Simulation summary

## cubic Cu6ScO8 (Fm-3m)
DFT-r2SCAN results
saturation magnetic polarisation Js: 0.057 T
Fermi-level spin polarization: 3 %

## tetragonal CaNiSn3 (I4mm), (100) surface plane, no spin
DFT-r2SCAN results
surface formation energy: 0.59 J m⁻²